Formula	Space group	Method	Result
K3Cl2Br	P3m1	MACE-MPA-0+D3(BJ) (machine-learned potential)	unit cell volume 196.1 Å³; number of formula units Z 1
Cd6S3Se2Te	P4/mmm	SevenNet-l3i5 (machine-learned potential)	unit cell volume (Z = 1) 279.8 Å³